r²SCAN gives tetragonal V$_2$CrMn$_5$B$_2$ (space group P4/mbm) an energy above hull of 162 meV/atom, a cohesive energy of 4.34 eV/atom, a states at Fermi level of 0.51 per eV per atom, an unenhanced Sommerfeld coefficient of 12.1 mJ/(mol K²) and a density of 6.79 g/cm³. r²SCAN predicts that La3Ag5Zn6 (space group Immm) has an energy above hull of 35 meV/atom, a cohesive energy of 2.78 eV/atom, a states at Fermi level of 0.49 per eV per atom, an unenhanced Sommerfeld coefficient of 16.4 mJ/(mol K²) and a density of 7.79 g/cm³. r2SCAN+rVV10 predicts that monoclinic BaPdBr$_5$ (space group C2/c) has an energy above hull of 31 meV/atom, a cohesive energy of 3.28 eV/atom, a states at Fermi level of 0.05 per eV per atom, an unenhanced Sommerfeld coefficient of 0.84 mJ/(mol K²) and a density of 5.25 g/cm³. r²SCAN gives Cs3CaTc2O8 (space group P-3m1) an energy above hull of 58 meV/atom, a cohesive energy of 4.82 eV/atom, a states at Fermi level of 0.50 per eV per atom, an unenhanced Sommerfeld coefficient of 16.7 mJ/(mol K²) and a density of 4.51 g/cm³.